Computed values

The Mössbauer hyperfine parameters of 193Ir in orthorhombic CuIrSiS₄ (Imma, No. 74) was studied in r2SCAN, where its isomer shift at Ir nuclei with respect to a metallic Ir absorber equals -0.70 mm/s.